formula & space group & method & remark & result \\
\hline
Mg3TaO4 & Cmmm & PBEsol & - & volume of the conventional unit cell 157.2 Å³; number of atoms in the cell 16 \\
FeGa$_5$Sc & P4/mmm & TM & - & unit cell volume (7 atoms) 109.1 Å³ \\
AsBeP & Pna2$_1$ & HSE06 & - & conventional cell volume (12 atoms) 214.2 Å³ \\
Al$_6$As$_6$BiGa$_2$Sb & Cm & PBEsol & - & volume of the unit cell 789.2 Å³; number of formula units Z 2; volume per atom 24.66 Å³ \\
zirconium nitride fluoride & F-43m & r²SCAN & - & unit-cell volume (12 atoms) 139.0 Å³; volume per atom 11.58 Å³ \\
CsRb3Rh2Sb4 & Amm2 & r²SCAN & - & cell volume V 720.1 Å³; number of formula units Z 2 \\
Ga5P2As3 & I-4m2 & PBE0 & - & volume of the unit cell 436.5 Å³; number of formula units Z 2 \\
Ga$_2$Te & P4$_2$/ncm & r2SCANh & - & unit cell volume (12 atoms) 340.3 Å³ \\
GaNSc$_2$Y & P4/mmm & SevenNet-l3i5 (machine-learned potential) & - & volume of the unit cell 93.46 Å³; number of atoms in the cell 5 \\
TiSe & P-6m2 & PBEsol & - & cell volume (2 atoms) 33.06 Å³ \\
Cs$_2$Ge$_3$Te$_8$Zn & P2$_1$2$_1$2$_1$ & r2SCAN0 & - & cell volume V (56 atoms) 2142 Å³ \\
Cl$_2$N$_2$TiZr & P2$_1$/m & r2SCAN+rVV10 & - & volume of the conventional unit cell 218.2 Å³; number of formula units Z 2; volume per atom 18.18 Å³ \\
Ca7Co2VO12 & R32 & PBE+U & - & conventional cell volume (hexagonal axes, Z = 3) 786.7 Å³ \\
F$_6$HfTi & Fm-3m & r2SCAN+U & - & unit cell volume 561.6 Å³; number of formula units Z 4; volume per atom 17.55 Å³ \\
BiMoO$_4$ & Pna2$_1$ & r²SCAN & - & unit-cell volume 323.5 Å³; number of formula units Z 4 \\
AgMg$_3$Y$_3$Zn$_2$ & P-62m & SevenNet-l3i5 (machine-learned potential) & doubtful: it relaxed to a cell whose proportions differ from the given one's by over 8% & unit cell volume 208.8 Å³; number of formula units Z 1; volume per atom 23.20 Å³ \\
Cu$_2$PtTi & Cmmm & PBEsol & - & unit-cell volume (8 atoms) 107.4 Å³ \\
Se$_2$SnSr & R-3m & MS-B86bl & - & unit cell volume (hexagonal axes) 361.9 Å³; number of atoms in the cell 12 \\
Sc3Ir2 & P-3m1 & r2SCAN+rVV10 & - & volume of the conventional unit cell 96.55 Å³; number of formula units Z 1; volume per atom 19.31 Å³ \\
molybdenum(IV) sulfide & P-6m2 & r2SCAN+rVV10 & - & unit-cell volume 59.31 Å³; number of atoms in the cell 3; volume per atom 19.77 Å³ \\
scandium orthovanadate & Cmcm & r²SCAN & - & cell volume V (24 atoms) 312.2 Å³ \\
Cu$_2$O$_5$Zr$_2$ & P-1 & r²SCAN & - & cell volume V 978.5 Å³; number of formula units Z 8 \\
FeSeTe & Pmn2$_1$ & r²SCAN & - & cell volume V (6 atoms) 134.0 Å³ \\
AgAlCr$_4$Se$_8$ & F-43m & r²SCAN & - & unit-cell volume (Z = 4) 1204 Å³ \\